Simulation summary

When KLiPdAs2 in Cmcm is calculated with evGW0, the calculated bandgap energy is 0.65 eV.